Computed values

Within DFT-r2SCAN, AgF5Ti (#15) is found to have a VB1–VB2 splitting of 0.00 eV.

GaIrPdSnSr (#129) was studied in DFT-r2SCAN, where its CIELAB lightness L* equals 80, its colour parameter a* equals 0.00, its CIE b* equals 9 and its CIELAB chroma equals 9.

CCsO3Rb (#15) was studied in DFT-r2SCAN, where its E above hull equals 0.0 meV per atom, its atomisation energy per atom equals 4.81 eV/atom and its density equals 4.05 g/cm3.

Ca3Cl8Tl2 (#12) was studied in r2SCAN+rVV10, where its me* along b equals 1.7 m0, its effective mass of electrons at an angle of 4° to the crystallographic c axis equals 1.8 m0 and its effective electron mass at 4° to the a* axis equals 3.4 m0.

CrNi2Pd (#123) was studied in DFT-r2SCAN, where its E_form equals 0.01 eV/atom.

cubic Na(111) grown on rhombohedral CaGa2As2(10-14), fit 2 was studied in r2SCAN+rVV10 (remark: this method failed a lab check: work of separation), where its work per unit area to separate the interface into two free surfaces equals 0.674 J m⁻².

Cl3La2N (#72) was studied in DFT-r2SCAN, where its shear modulus equals 13.9 GPa, its elastic modulus (E) equals 38.0 GPa, its Poisson's ratio equals 0.36, its density equals 4.46 g/cm3, its bulk modulus (K) equals 45.7 GPa and its universal anisotropy index A^U equals 6.1.

Within DFT-HSE06, MgSn3Te4 (#123) is found to have a calculated energy band gap of 0.00 eV.

Mn4CoIrSi2 (P-4m2) was studied in DFT-r2SCAN, where its bare plasma frequency ωpl equals 2.74 eV, its Fermi velocity vF (rms) equals 2.43 ×10⁵ m/s, its interconnect figure of merit ρλ equals 18.6 ×10⁻¹⁶ Ω m², its min. plasma freq. equals 1.46 eV, its maximum plasma frequency equals 3.20 eV and its resistivity × MFP along the best axis equals 14.3 ×10⁻¹⁶ Ω m².

Within DFT-r2SCAN, O6RhSr3Y (#167) (for T = 600 K) is found to have a cubic anharmonicity of the forces at classical thermal amplitudes as a percentage of the harmonic term of 20, a percent 4-phonon contribution to τ⁻¹ of heat-carrying phonons of 10 and a coherence contribution to lattice thermal conductivity in percent of 20.

CRhRu2Y (#123) was studied in DFT-r2SCAN, where its density of states at the Fermi energy equals 0.44 per eV per atom.

CeCr2K3O8 (#8) was studied in r2SCAN+U shifted to the HSE06 gap, where its refractive index at 589 nm nearly normal to the ab plane equals 1.83, its nb(589 nm) equals 2.17 and its refractive index n at 7° from [100] (λ = 589 nm) equals 2.20.